Mg6Pt2Au (#164) / r²SCAN / cell volume 162.1 Å³ / number of atoms in the cell 9 / volume per atom 18.01 Å³
SrMgPd2Ga (#119) / r²SCAN+rVV10 / volume of the conventional unit cell 206.3 Å³ / number of atoms in the cell 10
TaMoN (#129) / PET-MAD-S 1.6 (machine-learned potential) / cell volume 74.29 Å³ / number of formula units Z 2
BaGdO2 (#166) / r²SCAN / unit-cell volume (hexagonal axes, Z = 3) 208.2 Å³ / volume per atom 17.35 Å³
Co2NiCu (P4mm) / r²SCAN / unit cell volume 43.64 Å³ / number of formula units Z 1
SrCdSi (P63/mmc) / HSE06 / volume of the unit cell (Z = 2) 160.1 Å³
Ca3Ga3Ge2TaO14 (#150) / HSE06 / unit cell volume (Z = 1) 293.2 Å³ / volume per atom 12.75 Å³
AgTlAt2 (#140) / r²SCAN+rVV10 / cell volume V 559.2 Å³ / number of atoms in the cell 16
YZrSn (#129) / r²SCAN / unit cell volume (Z = 2) 157.8 Å³
Sr3Ag3Al (#12) / r²SCAN / conventional cell volume 815.4 Å³ / number of atoms in the cell 28
Ti4MnRh3 (#123) / PET-OMat-S (machine-learned potential) / unit-cell volume 115.9 Å³ / number of atoms in the cell 8
CsCl-type CoAl / LDA / unit cell volume 21.92 Å³ / number of atoms in the cell 2
Hg4ZnS4Te (#44) / r²SCAN / unit cell volume 525.8 Å³ / number of formula units Z 2
TiGeN2O (Cc) / WC / volume of the conventional unit cell 309.4 Å³ / number of atoms in the cell 20 / volume per atom 15.47 Å³
ZrCoNi (#63) / HISS / conventional cell volume 164.8 Å³ / number of formula units Z 4 / volume per atom 13.74 Å³
Mg3SeTe2 (P3m1) / PET-OMAD-S (machine-learned potential) / volume of the conventional unit cell 184.8 Å³ / number of atoms in the cell 6
ZrNbSi2P5 (#160) / r²SCAN+D4 / unit cell volume (hexagonal axes, 27 atoms) 520.3 Å³
GaAl3N4 (#8) / r²SCAN / unit cell volume 170.4 Å³ / number of formula units Z 2
Tl2SiS3 (#12) / r²SCANh / conventional cell volume 653.0 Å³ / number of atoms in the cell 24 / volume per atom 27.21 Å³
beta-SnSe / LDA / cell volume 203.9 Å³ / number of atoms in the cell 8
Ga5P4As (#44) / PET-OMat-S+D3(BJ) (machine-learned potential) / conventional cell volume (20 atoms) 413.7 Å³ / volume per atom 20.69 Å³
stannite CuZn2GaSe4 / HSE06 / unit-cell volume (Z = 2) 362.6 Å³
Cd2Zn2TeS3 (Cm) / r²SCAN+D4 / cell volume 386.5 Å³ / number of formula units Z 2 / volume per atom 24.15 Å³
TaCo (#63) / r²SCAN / volume of the conventional unit cell (Z = 4) 113.6 Å³
Tl4HfS4 (P-1) / r²SCAN+rVV10 / unit-cell volume 1178 Å³ / number of atoms in the cell 45
Zn8Te7S (#216) / r²SCAN+rVV10 / unit cell volume 1725 Å³ / number of formula units Z 4
Cs2AgGaF6 (#166) / HSE06+D3 / volume of the unit cell (hexagonal axes) 1071 Å³ / number of atoms in the cell 60
InSn2Bi (#123) / r²SCAN+rVV10 / unit cell volume (Z = 1) 110.8 Å³
Ga2AlPSb2 (#44) / WC / conventional cell volume (12 atoms) 311.2 Å³
InGaN2 (#156) / PBEsol / unit cell volume (4 atoms) 53.56 Å³
W2MnB2 (#65) / r²SCAN / unit cell volume 108.3 Å³ / number of atoms in the cell 10
Ir2Ag3 (R-3m) / r²SCAN / conventional cell volume (hexagonal axes, Z = 3) 236.8 Å³ / volume per atom 15.79 Å³